- Sn5O(AsO4)6 in R-3: r²SCAN total spin moment 0.00 μB per formula unit
- TiMoAs2 in P21/m, monoclinic: r²SCAN total spin moment 0.00 μB per formula unit
- BaZnAl in Imm2, orthorhombic: r²SCAN total spin moment 0.00 μB per formula unit
- Nb3Cr2N5 in C2/m, monoclinic: GGA-PBE (remark: another spin order may be lower) total spin moment 5.14 μB per formula unit